DFT results

ScInGa2O6 in R3 | r2SCAN meta-GGA | unit cell volume (hexagonal axes) 326.4 Å³ | number of formula units Z 3
MnZr₄Se₈ in C2/m | r2SCAN meta-GGA | unit cell volume (Z = 2) 625.6 Å³